Q: What does r2SCAN+rVV10 give for orthorhombic potassium sulfate (010)/cuprite cuprous oxide (110)?
A: The work of separation (WoS) is 0.633 J m-2, the shortest nearest-neighbor distance across the interface is 1.89 Å and the interfacial dipole energy is -1.26 eV.

Task: estimate the DFT (r2SCAN) result for Ag5Au2 (C2/m) (-1% equibiaxial strain in (100)).
Answer: D(E) averaged from about 0.2 eV below to about 0.2 eV above EF 0.258 states/eV per atom, energy relative to the unstrained structure 1.552 meV per atom and mean in-plane stress σ∥ (positive = tensile) -1.276 GPa

Q: What does DFT-PBEsol give for RbK2NaBr4 (P2/m) (+3% biaxial strain in the (001) plane)?
A: The lowest zone-centre optic mode frequency (negative when imaginary) is 35.60 cm⁻¹, the direction-averaged optical dielectric constant is 2.654 and the static refractive index n(0) averaged over directions is 1.629.

Q: What does DFT (r2SCAN) give for Co2RhSi2 (P4/mbm)?
A: The reflectivity at 450 nm is 38 %, the reflectivity at 550 nm is 40 %, the reflectivity at 633 nm is 41 % and the reflectivity at 650 nm is 42 %.

Q: What does DFT (r2SCAN) give for SrPdIn5 (P4/mmm)?
A: The L* (CIELAB colour) is 88, the CIELAB red-green coordinate a* is 2, the b* is 2 and the metric chroma C*ab is 3.

Q: What does r2SCAN+U give for FeMoO4F (P4/nmm)?
A: The E_form is -1.99 eV/atom.

Task: estimate the r2SCAN with HSE06 band edges result for a film of crystalline NiW on amorphous zirconia, interfacial oxygen 2 nm⁻² (remark: a learned potential made the glass; doubtful).
Answer: EF − Ev at the interface 3.609 eV

Q: What does r2SCAN+rVV10 give for amorphous TaWGeOx (Ta:W:Ge = 56:25:19) (remark: a learned potential made the glass)?
A: The material density is 6.37 g/cc.

Task: estimate the r2SCAN+U result for Co2GeO4 (Fd-3m).
Answer: average electron effective mass 0.39 m_0

Task: estimate the DFT (r2SCAN) result for In6N2AsPSb2 (Cm).
Answer: E_form 0.04 eV/atom

Task: estimate the r2SCAN with spin–orbit coupling result for n-type carriers in HfPN3 (C2/c).
Answer: Seebeck coefficient S at room temperature and doping concentration 1e+18 cm⁻³ -606 uV/K, Seebeck coefficient S at room temperature and doping concentration 1e+19 cm⁻³ -409 uV/K, Seebeck coefficient S at room temperature and doping concentration 1e+20 cm⁻³ -220 uV/K and Seebeck coefficient S at room temperature and doping concentration 1e+21 cm⁻³ -52 uV/K

Task: estimate the r2SCAN+rVV10 result for Sr4As2Te (Fd-3m).
Answer: ⟨q_Bader⟩(Sr) 1.43 e, ⟨q_Bader⟩(As) -2.09 e and ⟨q_Bader⟩(Te) -1.55 e

Task: estimate the r2SCAN+rVV10 result for C9H18B10 (P-1).
Answer: mh* at 2° from [1−1−1] 7.9 m_0 and mh* at 16° from [1−11] 23 m_0

Task: estimate the DFT (r2SCAN) result for a random alloy of CuAl0.9Sc0.1O2 (R-3m).
Answer: atomic volume 10.2 Å3/atom

Q: What does r2SCAN+rVV10 give for La6Bi3SbTe2 (C2/m)?
A: The elastic tensor component C44 is 61.2 GPa, the elastic tensor component C55 is 25.1 GPa, the elastic tensor component C66 is 21.0 GPa, the elastic tensor component C15 is 18.5 GPa, the elastic tensor component C25 is -9.8 GPa and the elastic tensor component C35 is -7.9 GPa.

Q: What does TASK give for MgB2GeO6 (R-3)?
A: The median of the optical transition energies is 14.68 eV.

Task: estimate the hybrid DFT (HSE06) result for RhCu4Al5 (P4/mmm).
Answer: computed band-gap energy 0.00 eV

Task: estimate the r2SCAN with HSE06 band edges result for a vacant arsenic site in SrAs2O6 (P-31m).
Answer: zero-phonon line for electron capture in charge state 0 3.00 eV and dFC (electron capture, initial charge state 0) 2.56 eV

Q: What does r2SCAN+rVV10 give for trigonal zirconium ditelluride (0001)/hexagonal aluminum nitride (10-10)?
A: The shortest nearest-neighbor distance across the interface is 2.94 Å and the interfacial dipole energy is -0.119 eV.

Task: estimate the PBEsol+DMFT at 600 K with a fixed double counting result for Sr2La2FeTi3SiN7 (P21/m) (double counting: fixed, bands: pbesol, kelvin: 600).
Answer: relative DMFT spectral weight of the magnetic ions at the poorer gap edge (taken as 0 for no gap or a gap set by a wide band) 0.00 %

Task: estimate the hybrid DFT (HSE06) result for Cs3Tb2DyS6 (C2/m) (remark: 4f levels left out).
Answer: computed minimum vertical gap between the valence and conduction bands 3.33 eV

Q: What does HSE06+D3 give for Bi4Se3 (R-3m)?
A: The D_calc is 8.87 g/cc and the formation energy ΔEcp relative to the most competing phases is 6 meV per atom.

Q: What does RPA@r2SCAN give for Y2BC3 (Imm2)?
A: The E_form is 0.13 eV/atom.

Task: estimate the rVV10 result for Pb2GeBr6 (P-31m).
Answer: computed minimum direct band gap 2.050 eV